Computed values

1. H₄SnNCl₃ (R3, #146), at a pressure of 1.5 GPa: LDA lowest q = 0 optical phonon frequency ν_opt (minus sign if imaginary) 58.09 cm⁻¹
2. VCo3S4 (P-43m): MACE-MPA-0 (machine-learned potential) lowest q = 0 optical phonon frequency ν_opt (minus sign if imaginary) 84.26 cm⁻¹
3. tantalum nitride Ta₄N₃ (I4/mmm, #139): r2SCAN lowest q = 0 optical phonon frequency ν_opt (minus sign if imaginary) 82.70 cm⁻¹
4. lutetium niobium oxide Lu₆NbO₁₂ (R-3, #148): PBEsol lowest q = 0 optical phonon frequency ν_opt (minus sign if imaginary) 84.79 cm⁻¹